DFT results

| Compound | Symmetry | Method | Result |
|---|---|---|---|
| Pd7Sb3 | C2/m | r2SCAN | E above hull 81 meV atom⁻¹; atomisation energy per atom 4.00 eV/atom; electronic density of states at the Fermi level N(E_F) 0.44 per eV per atom; band-structure Sommerfeld coefficient γ_band 10.3 mJ/(mol K²); mass per unit volume 10.79 g/cm^3; formation energy per atom including spin-orbit coupling -0.359 eV/atom |
| Pd7Sc3Si4 | C2/m | r2SCAN | E above hull 17 meV atom⁻¹; atomisation energy per atom 5.15 eV/atom; electronic density of states at the Fermi level N(E_F) 0.47 per eV per atom; band-structure Sommerfeld coefficient γ_band 15.5 mJ/(mol K²); mass per unit volume 7.44 g/cm^3 |